Calculated properties

crystal & space group & system & method & remark & result \\
\hline
orthorhombic BaMnO$_{2}$Br & Cmcm & for T = 600 K & r2SCAN+U & - & phonon frequency at 50% of cumulative κ$_{lat}$ (grain size 100 nm) 108 cm⁻¹; phonon frequency at 90% of cumulative κ$_{lat}$ (grain size 100 nm) 499 cm⁻¹ \\
monoclinic LuTa$_{3}$O$_{9}$ & P2$_{1}$/m & - & HSEsol & - & net magnetization 0.00 μB per atom \\
Ca3Ge2P4 & P21/c & N on P's site, site 4e at 0.04 0.69 0.22, in the growth that favours it most & r2SCAN with HSE06 band edges & - & E$_{form}$ at the VBM (q = +2) 2.37 eV; E$_{form}$ at the VBM (q = 0) 1.45 eV; E$_{form}$ at the VBM (q = -1) 3.26 eV; E$_{form}$ at the VBM (q = -2) 4.53 eV \\
orthorhombic thallium lead iodide & Cmcm & - & r2SCAN+SOC & - & undoped electrical conductivity over relaxation time at 900 K 0.00017 ×10¹⁸ per Ω m s \\
altaite (lead(II) telluride) & - & Pb-on-Te antisite (Pb$_{Te}$) & r2SCAN+rVV10 with HSE06 band edges & - & PL FWHM (300 K, hole capture, initial charge +3) 0.21 eV \\
monoclinic Mn$_{3}$Ti(PO$_{4}$)$_{4}$ & Pm & - & HSE06 & - & calculated energy band gap 1.15 eV \\
SrPd2Ag4 & I4/mmm & - & r2SCAN & - & PDOS(E$_{F}$) of strontium 4d orbitals per eV per atom of Sr 0.47; PDOS(E$_{F}$) of palladium 4d orbitals per eV per atom of Pd 0.30; PDOS(E$_{F}$) of silver 4d orbitals per eV per atom of Ag 0.040 \\
monoclinic Y$_{2}$Ag$_{2}$Te$_{3}$Se & Cm & - & r2SCAN+rVV10 & - & shear modulus 24.2 GPa; E 62.5 GPa; Poisson ratio (ν) 0.29; ρ$_{calc}$ 6.35 g/cm3; K 50.5 GPa; universal anisotropy index (5G_V/G$_{R}$ + K$_{V}$/K$_{R}$ − 6) 0.64 \\
orthorhombic Ti$_{2}$V$_{3}$B$_{2}$N$_{3}$ & Cmmm & - & r2SCAN & - & net magnetization 0.00 μB per atom \\
CoRu & Pmma & - & r2SCAN & - & maximum atomic magnetic moment μ$_{max}$ 1.68 μB; magnetization 0.00 T; absolute spin polarisation at the Fermi level 0.00 %; energy advantage of parallel spin alignment over the best alternative arrangement -28 meV per magnetic atom \\
monoclinic In$_{7}$GaO$_{12}$ & C2/c & Mg-for-Ga substitution (Mg$_{Ga}$), at the allowed chemical potentials that minimize its formation energy & r2SCAN with HSE06 band edges & - & formation energy for E$_{F}$ in the middle of the band gap 1.48 eV \\
monoclinic Ca$_{2}$ScTaO$_{6}$ & P2$_{1}$/c & - & r2SCAN & - & elastic modulus c$_{46}$ 1.7 GPa \\
ScRuIrIn & Pmmm & - & r2SCAN & - & electronic density of states at the Fermi level N(E$_{F}$) 0.43 per eV per atom \\
Ba3AsN & P63/mmc & - & HSE06+SOC & - & undoped electrical conductivity over relaxation time at 900 K 0.00076 ×10¹⁸ per Ω m s \\
orthorhombic Er$_{2}$Ni$_{3}$Si$_{5}$ & Ibam & - & r2SCAN & - & ⟨ε$_{2}$^inter⟩ (800–2500 nm) 36 \\
westerveldite (iron arsenide) & - & - & PBEsol+DMFT at 600 K with a fixed double counting & - & proportion of states on the magnetic ions at the poorer edge of the DMFT band gap, defined as 0 if the gap is absent or set by a broad band 0.00 %; mean persistent Fe moment (DMFT) 0.71 μB \\
monoclinic La$_{3}$Y$_{3}$Bi$_{3}$Te$_{2}$Se & Cm & - & SOGGA & - & heat of formation -1.30 eV atom⁻¹ \\
tetragonal magnesium selenide & I4/m & - & r2SCAN+rVV10 & - & m$_{h}$* (ab plane) 2.9 m_0; hole eff. mass (c direction) 0.86 m_0 \\
tetragonal Y$_{2}$NiPt$_{4}$Si$_{3}$ & P$\bar{4}$m2 & - & r2SCAN & - & V$_{zz}$ at the Y nucleus 2.71 ×10²¹ V/m²; EFG asymmetry parameter η at the Y site 0.06; V$_{zz}$ at the Ni nucleus -0.93 ×10²¹ V/m²; EFG asymmetry parameter η at the Ni site 0.00; magnitude of C$_{Q}$(Ni) 3.66 MHz; frequency of the uppermost Ni NQR line 1.83 MHz \\
KSm(SO4)2·H2O & P21/c & - & r2SCAN & - & average QTAIM charge of K 0.91 e; average QTAIM charge of Sm 2.37 e; average QTAIM charge of H 0.63 e; average QTAIM charge of S 4.09 e; average QTAIM charge of O -1.41 e \\
amorphous Hf52Ta38Sr10 oxide & - & - & r2SCAN+rVV10 & a learned potential made the glass & volumetric mass density 8.264 g/cm3; E 117.681 GPa; average cation coordination number 6.268; average bond distance 2.133 Å; formation energy per atom -3.421 eV atom⁻¹ \\
monoclinic BaSb$_{3}$ & P2$_{1}$/c & - & LDA & - & calculated energy band gap 0.50 eV \\
rhombohedral V$_{2}$AuC & R3m & - & PET-OMAD-S (machine-learned potential) & without LO-TO splitting & highest optical phonon frequency at Γ 708 cm⁻¹ \\
Co3Rh on amorphous ZrO2 & - & - & r2SCAN & a learned potential made the glass; this method failed a lab check: effective work function on HfO₂ & effective work function 4.475 eV \\